Formula & Symmetry & Theory & Result \\
\hline
TlAuO & Fmmm & rev-vdW-DF2 & cell volume 523.4 Å³; number of formula units Z 8 \\
BiTlCa & F-43m, cubic & r²SCAN & unit cell volume (Z = 4) 415.8 Å³; volume per atom 34.65 Å³ \\
Al$_{2}$BiTe$_{4}$ & I4/m, tetragonal & r2SCAN+rVV10 & volume of the unit cell 463.0 Å³; number of atoms in the cell 14; volume per atom 33.07 Å³ \\
AlCuAg & R3m, rhombohedral & GGA-PBEsol & conventional cell volume (hexagonal axes, 9 atoms) 130.5 Å³; volume per atom 14.50 Å³ \\
AlCuBa$_{2}$ & R3m, rhombohedral & HSE & unit-cell volume (hexagonal axes) 493.1 Å³; number of atoms in the cell 12 \\
MnFeNi & P3m1 & r²SCAN & unit cell volume (3 atoms) 31.01 Å³; volume per atom 10.34 Å³ \\
PtVGe & P2$_{1}$/m, monoclinic & GGA-PBEsol & unit cell volume (6 atoms) 85.44 Å³ \\
NbWMgKO$_{6}$ & F-43m, cubic & r²SCAN & volume of the unit cell 494.2 Å³; number of formula units Z 4; volume per atom 12.35 Å³ \\
NaMgN & Ama2, orthorhombic & AM05 & conventional cell volume (12 atoms) 207.6 Å³ \\
ZnAg$_{2}$GeSeTe$_{3}$ & Cm, monoclinic & PET-MAD-S 1.6 (machine-learned potential) & cell volume 465.8 Å³; number of atoms in the cell 16 \\
In$_{2}$CdSiO$_{6}$ & P-6m2, hexagonal & GGA-PBE & volume of the unit cell 133.3 Å³; number of atoms in the cell 10 \\
VMoB4 & P21/m & r²SCAN & unit cell volume 104.6 Å³; number of formula units Z 2; volume per atom 8.720 Å³ \\
Y5FeAu2 & Pbam & r²SCAN & unit cell volume 406.4 Å³; number of atoms in the cell 16 \\
VNb$_{2}$C$_{3}$ & P4/mmm, tetragonal & GGA-PBEsol & volume of the conventional unit cell (Z = 2) 124.4 Å³ \\
BeCu2GeSe4 & I-42m & PET-OMAD-S (machine-learned potential) & volume of the conventional unit cell (Z = 2) 319.0 Å³ \\
Rh2MoGa & P4/mmm & r²SCAN & volume of the unit cell 55.96 Å³; number of atoms in the cell 4 \\